Computed values

TlCdNpCl6 [P-31c, No. 163] was studied in HSE, where its calculated band gap equals 3.4 eV.
YCo2B2C [I4/mmm, No. 139] was studied in r²SCAN, where its number of 4d electrons per yttrium atom in filled states equals 1.9, its DOS-weighted average of E − EF over occupied Y 4d states equals -3.71 eV, its number of 3d electrons per cobalt atom in filled states equals 7.8, its DOS-weighted average of E − EF over occupied Co 3d states equals -2.10 eV, its number of 2p electrons per boron atom in filled states equals 2.6 and its DOS-weighted average of E − EF over occupied B 2p states equals -4.39 eV.